Simulation summary

r2SCAN+rVV10 run on amorphous Ta39Zr38Hf23 oxide (remark: a learned potential made the glass; this method failed its lab check; its conductivities tend to be low) finished: Allen-Feldman thermal conductivity at 300 K = 0.837 W/(m K), thermal diffusivity at 300 K = 0.347 mm²/s
r2SCAN+rVV10 run on non-crystalline GaGeTeSe (atomic ratio Ga:Ge:Te:Se = 20:34:30:16) (remark: a learned potential made the glass; this method failed its lab check; its conductivities tend to be low) finished: Allen-Feldman thermal conductivity at 300 K = 0.187 W/(m K), thermal diffusivity at 300 K = 0.134 mm²/s